VW4Mo4 (Fmmm) / r2SCAN / field gradient Vzz (V): 0.70 ×10²¹ V/m² / field gradient's asymmetry (V): 0.33 / quadrupole coupling size (V): 0.883 MHz / highest NQR line (V): 0.187 MHz / field gradient Vzz (Mo): 0.87 ×10²¹ V/m² / field gradient's asymmetry (Mo): 0.46